Computed values

| Compound | Symmetry | Case | Functional | Remark | Result |
|---|---|---|---|---|---|
| MgAl₂O₄ spinel | - | nitrogen replacing oxygen | r2SCAN with HSE06 band edges | - | photoluminescence linewidth at 300 K for recombination of a conduction-band electron with the defect in charge state 0 0.80 eV |
| Ag6Al5 | Cm | - | r²SCAN | - | N_4d(EF) of Ag in states/(eV·Ag atom) 0.060; N_3p(EF) of Al in states/(eV·Al atom) 0.32 |
| CaAgSb | P63mc | - | r2SCAN+rVV10 | - | C11 116 GPa; C12 56.7 GPa; C13 29.7 GPa; C33 79.4 GPa; C44 37.7 GPa |
| orthorhombic CuGeO₃ | - | zinc replacing copper, substitution level 1/6 | rVV10 | not the ground state | net spin magnetization integrated over the cell 5 Bohr magnetons; maximum site-projected spin moment 0.642 Bohr magnetons |
| Ca₃Ga₂As₄ | #58 | electrons | HSE06+SOC | - | maximum power factor divided by relaxation time at 300 K 12 ×10¹⁰ W/(m K² s); maximum power factor divided by relaxation time at 600 K 26 ×10¹⁰ W/(m K² s); maximum power factor divided by relaxation time at 900 K 39 ×10¹⁰ W/(m K² s) |
| amorphous silicon calcium barium oxynitride (Si₀.₇Ca₀.₂₄Ba₀.₀₆O₀.₄₀₆N₀.₈₆₃) | - | - | r2SCAN+rVV10 | a learned potential made the glass | high-frequency dielectric constant 3.63; static dielectric constant 11.0 |
| Sc₂Rh₃In₂ | #166 | - | r²SCAN | - | average Bader charge of Sc 1.57 e; average Bader charge of Rh -1.24 e; average Bader charge of In 0.30 e |
| Y₂Sc₅Ir₃ | #36 | - | r²SCAN | - | average Bader volume of Y 17.0 Å3; average Bader volume of Sc 12.6 Å3; average Bader volume of Ir 38.9 Å3 |
| half-Heusler ZrRhBi | - | holes | HSE06+SOC | - | thermopower at 300 K for a doping level of 1e+18 cm⁻³ 493 μV/K; thermopower at 300 K for a doping level of 1e+19 cm⁻³ 298 μV/K; thermopower at 300 K for a doping level of 1e+20 cm⁻³ 128 μV/K; thermopower at 300 K for a doping level of 1e+21 cm⁻³ 36 μV/K |
| CaIrRhO6 | P312 | on the lattice of BaIrRhO6 | r²SCAN | - | lowest optical phonon frequency at Γ (imaginary shown as negative) -414.4 cm-1 |
| RbNa₂CeCl₆ | #146 | - | HSE | - | calculated lowest direct bandgap 4.87 eV |
| RhCo3 | P-6m2 | - | LDA | - | calculated energy band gap 0.00 eV |
| Li₂NpSe₃ | #65 | - | r²SCAN | - | magnetic moment 0.00 μB/atom |
| LaCu₂Ag | #63 | - | r²SCAN | - | real dielectric function ε1(633 nm) -8.6; imaginary part of the dielectric constant at a wavelength of 633 nm 10 |
| ScW2 | Fd-3m | spin-orbit: if heavy | the Boltzmann equation for a metal (r2SCAN, scaled by Ziman's formula, with PBEsol's spin-orbit correction) | - | phonon contribution to the resistivity at 77 K from Ziman's formula with the r2SCAN functional and any spin-orbit coupling (SOC) correction 3.36 μΩ-cm |
| Mg₃Pd₂Cu | #65 | - | r²SCAN | - | reflectance at 450 nm 58 %; reflectance at 550 nm 62 %; reflectance at 633 nm 79 %; reflectance at 650 nm 82 % |